DFT results

When CrTi2MoN4 in P3m1 is calculated with DFT-PBEsol, the conventional cell volume is 73.13 Å³ and the number of formula units Z is 1. We ran DFT-PBEsol on rutile hafnium(IV) oxide and found that its conventional cell volume (Z = 2) is 74.88 Å³. We ran DFT (LDA) on In2AsSb in P-4m2 and found that its conventional cell volume is 122.1 Å³ and its number of formula units Z is 1. When orthorhombic ZnHg3S3Te in Pmn21 is calculated with DFT-HSE06, the conventional cell volume is 422.8 Å³, the number of formula units Z is 2 and the volume per atom is 26.42 Å³. We ran SevenNet-0 (machine-learned potential) on Sc2Zr2N3 in C2/m and found that its conventional cell volume (Z = 2) is 189.6 Å³ and its volume per atom is 13.54 Å³. When hexagonal Zr5Sn3 in P63/mcm is calculated with DFT (LDA), the conventional cell volume is 345.0 Å³, the number of atoms in the cell is 16 and the volume per atom is 21.56 Å³. We ran PET-OMat-S (machine-learned potential) on tetragonal Au5Sn4 in I4/m and found that its conventional cell volume is 450.1 Å³ and its number of formula units Z is 2. When trigonal Ca9Ir in P-3m1 is calculated with DFT-r2SCAN, the conventional cell volume is 402.4 Å³ and the number of atoms in the cell is 10. When tetragonal ErRhIn5 in P4/mmm is calculated with DFT-r2SCAN, the conventional cell volume is 159.6 Å³ and the number of formula units Z is 1. We ran DFT-r2SCAN on ε-Cu3Sb in Pmmn and found that its conventional cell volume is 117.0 Å³, its number of formula units Z is 2 and its volume per atom is 14.62 Å³. We ran LDA+U on cubic Ti3TaN in Pm-3m and found that its conventional cell volume (5 atoms) is 71.98 Å³. When monoclinic PbCd2HgSe4 in C2 is calculated with DFT-PBEsol, the conventional cell volume (16 atoms) is 494.0 Å³.